Simulation summary

[r²SCAN] FeCoNi2Rh3Zn3 (space group R3m): volume per atom = 12.6 Å³/atom